compound & symmetry & lab value & method & result \\
\hline
Y$_{3}$RhO$_{6}$ & R$\bar{3}$, No. 148 & - & r²SCAN shifted to the HSE06 gap & zero-frequency electronic refractive index 2.03; electronic dielectric constant 4.13; index of refraction at 589 nm 2.08; Δn(λ → ∞) 0.044; birefringence at 589 nm 0.049; Abbe number 31 \\
RuLaCa$_2$O$_6$ & P2$_1$/c, #14 & - & r²SCAN shifted to the HSE06 gap & zero-frequency electronic refractive index 2.21; electronic dielectric constant 4.90; index of refraction at 589 nm 2.34; Δn(λ → ∞) 0.053; birefringence at 589 nm 0.083; Abbe number 10 \\
Tl$_{4}$PbPu$_{3}$O$_{12}$ & Im$\bar{3}$m, No. 229 & - & r²SCAN shifted to the HSE06 gap & zero-frequency electronic refractive index 2.56; electronic dielectric constant 6.53; index of refraction at 589 nm 3.17; optical absorption edge at 1 μm⁻¹ (direct transitions only) 2.19 eV; theoretical onset energy in excess of the band gap E$_{g}$ 0.16 eV; optical absorption edge at 10 μm⁻¹ (direct transitions only) 2.22 eV \\
RbTcF8 & P4/nmm & - & r²SCAN shifted to the HSE06 gap & zero-frequency electronic refractive index 1.79; electronic dielectric constant 3.22; index of refraction at 589 nm 1.86; Δn(λ → ∞) 0.046; birefringence at 589 nm 0.037; optical absorption edge at 1 μm⁻¹ (direct transitions only) 2.99 eV \\
CdInF$_{5}$ & C2/c, No. 15 & - & r²SCAN shifted to the HSE06 gap & zero-frequency electronic refractive index 1.47; electronic dielectric constant 2.17; index of refraction at 589 nm 1.48; Δn(λ → ∞) 0.016; birefringence at 589 nm 0.017; Abbe number 66 \\
BaBi(PO4)2 & P-3 & - & r²SCAN shifted to the HSE06 gap & zero-frequency electronic refractive index 2.09; electronic dielectric constant 4.36; index of refraction at 589 nm 2.68 \\
In$_{3}$ICl$_{2}$ & I4/mmm, No. 139 & - & r²SCAN+rVV10 shifted to the HSE06 gap & zero-frequency electronic refractive index 2.53; electronic dielectric constant 6.40; index of refraction at 589 nm 2.91; Δn(λ → ∞) 0.050; birefringence at 589 nm 0.195; optical absorption edge at 1 μm⁻¹ (direct transitions only) 1.52 eV \\
Cs2KSn2F7 & C2/m & - & r²SCAN shifted to the HSE06 gap & zero-frequency electronic refractive index 1.62; electronic dielectric constant 2.63; index of refraction at 589 nm 1.66; Δn(λ → ∞) 0.037; birefringence at 589 nm 0.051; Abbe number 25 \\
MgMn$_{2}$S$_{4}$ & I4$_{1}$/amd, No. 141 & - & r²SCAN shifted to the HSE06 gap & zero-frequency electronic refractive index 2.94; electronic dielectric constant 8.65; index of refraction at 589 nm 2.63; Δn(λ → ∞) 0.259; birefringence at 589 nm 1.233; optical absorption edge at 1 μm⁻¹ (direct transitions only) 1.20 eV \\
PrNdN$_{2}$ & R$\bar{3}$m, No. 166 & - & r²SCAN shifted to the HSE06 gap & zero-frequency electronic refractive index 3.87; electronic dielectric constant 15.0; index of refraction at 589 nm 2.66; Δn(λ → ∞) 0.006; birefringence at 589 nm 0.002; optical absorption edge at 1 μm⁻¹ (direct transitions only) 0.67 eV \\
SrCu$_{4}$Sn & F$\bar{4}$3m, No. 216 & - & r²SCAN shifted to the HSE06 gap & zero-frequency electronic refractive index 5.59; electronic dielectric constant 31.3; index of refraction at 589 nm 4.61; optical absorption edge at 1 μm⁻¹ (direct transitions only) 1.09 eV; theoretical onset energy in excess of the band gap E$_{g}$ 0.71 eV; optical absorption edge at 10 μm⁻¹ (direct transitions only) 1.17 eV \\
C$_{3}$H$_{9}$IN$_{6}$O & P$\bar{1}$, No. 2 & - & r²SCAN+rVV10 shifted to the HSE06 gap & zero-frequency electronic refractive index 1.77; electronic dielectric constant 3.14; index of refraction at 589 nm 1.81; Δn(λ → ∞) 0.309; birefringence at 589 nm 0.339; Abbe number 27 \\
FrY$_{3}$F$_{10}$ & Fm$\bar{3}$m, No. 225 & - & r²SCAN shifted to the HSE06 gap & zero-frequency electronic refractive index 1.57; electronic dielectric constant 2.46; index of refraction at 589 nm 1.58; Abbe number 94; optical absorption edge at 1 μm⁻¹ (direct transitions only) 9.21 eV; theoretical onset energy in excess of the band gap E$_{g}$ 0.07 eV \\
Cs$_{3}$Cr$_{2}$H$_{9}$ & P6$_{3}$/mmc, No. 194 & - & r²SCAN shifted to the HSE06 gap & zero-frequency electronic refractive index 1.69; electronic dielectric constant 2.85; index of refraction at 589 nm 1.72; Δn(λ → ∞) 0.095; birefringence at 589 nm 0.112; Abbe number 28 \\
Cs2Na3TlO4 & P21/c & - & r²SCAN shifted to the HSE06 gap & zero-frequency electronic refractive index 1.87; electronic dielectric constant 3.48; index of refraction at 589 nm 1.95; Δn(λ → ∞) 0.029; birefringence at 589 nm 0.032; Abbe number 11 \\
CuInSe$_{2}$ & I$\bar{4}$2m, No. 121 & CuInSe2 (chalcopyrite, I-42d): refractive index = 2.7 (at 1400 nm, 300 K), electronic permittivity = 8.1 (300 K) & r²SCAN+rVV10 shifted to the HSE06 gap & zero-frequency electronic refractive index 2.62; electronic dielectric constant 6.89; index of refraction at 589 nm 2.89; Δn(λ → ∞) 0.088; birefringence at 589 nm 0.161; optical absorption edge at 1 μm⁻¹ (direct transitions only) 2.46 eV \\
K$_{4}$P$_{2}$S$_{6}$·4H$_{2}$O & P2$_{1}$/c, No. 14 & - & r²SCAN shifted to the HSE06 gap & zero-frequency electronic refractive index 1.87; electronic dielectric constant 3.49; index of refraction at 589 nm 1.92; Δn(λ → ∞) 0.073; birefringence at 589 nm 0.079; Abbe number 23 \\
K$_{4}$CaSi$_{3}$O$_{9}$ & Ama2, No. 40 & - & r²SCAN shifted to the HSE06 gap & zero-frequency electronic refractive index 1.59; electronic dielectric constant 2.52; index of refraction at 589 nm 1.60; Δn(λ → ∞) 0.004; birefringence at 589 nm 0.004; Abbe number 68 \\
Rb3Lu(PO4)2 & P-3m1 & - & r²SCAN shifted to the HSE06 gap & zero-frequency electronic refractive index 1.63; electronic dielectric constant 2.66; index of refraction at 589 nm 1.64; Δn(λ → ∞) 0.011; birefringence at 589 nm 0.012; Abbe number 70 \\
Rb$_{2}$Mg$_{3}$S$_{4}$ & Ibam, No. 72 & - & r²SCAN+rVV10 shifted to the HSE06 gap & zero-frequency electronic refractive index 1.92; electronic dielectric constant 3.68; index of refraction at 589 nm 1.97; Δn(λ → ∞) 0.006; birefringence at 589 nm 0.006; Abbe number 24 \\
Tl2TiS4 & Pbca & - & r²SCAN+rVV10 shifted to the HSE06 gap & zero-frequency electronic refractive index 2.95; electronic dielectric constant 8.68; index of refraction at 589 nm 3.81; Δn(λ → ∞) 0.188; birefringence at 589 nm 0.995; optical absorption edge at 1 μm⁻¹ (direct transitions only) 2.05 eV \\
Ba$_{2}$CaBi$_{2}$ & Cmc2$_{1}$, No. 36 & - & r²SCAN+rVV10 shifted to the HSE06 gap & zero-frequency electronic refractive index 2.92; electronic dielectric constant 8.54; index of refraction at 589 nm 3.88; Δn(λ → ∞) 0.034; birefringence at 589 nm 0.335; optical absorption edge at 1 μm⁻¹ (direct transitions only) 1.49 eV \\
CsFeBr$_{4}$ & Pnma, No. 62 & - & r²SCAN+U+rVV10 shifted to the HSE06 gap & zero-frequency electronic refractive index 1.84; electronic dielectric constant 3.39; index of refraction at 589 nm 1.94; Δn(λ → ∞) 0.023; birefringence at 589 nm 0.025; Abbe number 9.3 \\
Rb$_{3}$TmY$_{2}$Se$_{6}$ & C2/m, No. 12 & - & r²SCAN+rVV10 shifted to the HSE06 gap & zero-frequency electronic refractive index 2.25; electronic dielectric constant 5.06; index of refraction at 589 nm 2.38; Δn(λ → ∞) 0.095; birefringence at 589 nm 0.130; Abbe number 12 \\
Zn2Ti3O8 & C2/m & - & r²SCAN shifted to the HSE06 gap & zero-frequency electronic refractive index 2.18; electronic dielectric constant 4.77; index of refraction at 589 nm 2.26; Δn(λ → ∞) 0.199; birefringence at 589 nm 0.223; Abbe number 22 \\
Na$_{4}$Sm$_{3}$BiSe$_{8}$ & R$\bar{3}$m, No. 166 & - & r²SCAN+rVV10 shifted to the HSE06 gap & zero-frequency electronic refractive index 2.54; electronic dielectric constant 6.46; index of refraction at 589 nm 2.76; Δn(λ → ∞) 0.164; birefringence at 589 nm 0.231; Abbe number 8.7 \\
La$_{2}$O$_{2}$Te & I4/mmm, No. 139 & - & r²SCAN shifted to the HSE06 gap + SOC & zero-frequency electronic refractive index 2.45; electronic dielectric constant 5.98; index of refraction at 589 nm 2.62; Δn(λ → ∞) 0.142; birefringence at 589 nm 0.215; Abbe number 9.4 \\
SrV2O6 & C2/c & - & r²SCAN shifted to the HSE06 gap & zero-frequency electronic refractive index 1.85; electronic dielectric constant 3.41; index of refraction at 589 nm 1.90; Δn(λ → ∞) 0.090; birefringence at 589 nm 0.091; Abbe number 23 \\
C$_{16}$H$_{13}$CuIN$_{2}$P & P$\bar{1}$, No. 2 & - & r²SCAN+rVV10 shifted to the HSE06 gap & zero-frequency electronic refractive index 1.92; electronic dielectric constant 3.68; index of refraction at 589 nm 2.01; Δn(λ → ∞) 0.167; birefringence at 589 nm 0.176; Abbe number 12 \\
SrBiCr$_{2}$O$_{6}$ & P1, No. 1 & - & r²SCAN+U shifted to the HSE06 gap & zero-frequency electronic refractive index 2.64; electronic dielectric constant 6.95; index of refraction at 589 nm 2.73; Δn(λ → ∞) 0.488; birefringence at 589 nm 0.367; optical absorption edge at 1 μm⁻¹ (direct transitions only) 1.80 eV \\
Dion–Jacobson CsNdTa$_{2}$O$_{7}$ & P4/mmm, No. 123 & - & r²SCAN shifted to the HSE06 gap & zero-frequency electronic refractive index 1.96; electronic dielectric constant 3.84; index of refraction at 589 nm 2.00; Δn(λ → ∞) 0.052; birefringence at 589 nm 0.051; Abbe number 38 \\
Na$_{2}$PdH$_{6}$ & Fm$\bar{3}$m, No. 225 & - & r²SCAN shifted to the HSE06 gap & zero-frequency electronic refractive index 1.91; electronic dielectric constant 3.64; index of refraction at 589 nm 1.97; Abbe number 19; optical absorption edge at 1 μm⁻¹ (direct transitions only) 4.70 eV; theoretical onset energy in excess of the band gap E$_{g}$ 0.85 eV \\